First-principles data

Q: What does DFT-r2SCAN give for La2Ni9Al16 (Immm)?
A: The ρλ along the worst axis is 47.5 ×10⁻¹⁶ Ω m².

Q: What does r2SCAN+rVV10 give for Ba6As2NS (P21/c)?
A: The ρλ along the worst axis is 181 ×10⁻¹⁶ Ω m² and the spin polarisation of the current is 66 %.

Task: estimate the DFT-r2SCAN result for Ti4V2Ga3C3 (C2/c).
Answer: ρλ along the worst axis 29.8 ×10⁻¹⁶ Ω m²

Task: estimate the DFT-r2SCAN result for Sc2Rh5Si (Pbam).
Answer: ρλ along the worst axis 25.2 ×10⁻¹⁶ Ω m²